Formula, Symmetry, Functional, Result
Rb2MnCl5, "I4mm, tetragonal", r2SCAN+U+rVV10, volume of the unit cell 474.4 Å³; number of atoms in the cell 16
CoNi2Cu2, "R-3m, rhombohedral", PET-OMat-S (machine-learned potential), unit cell volume (hexagonal axes) 167.3 Å³; number of formula units Z 3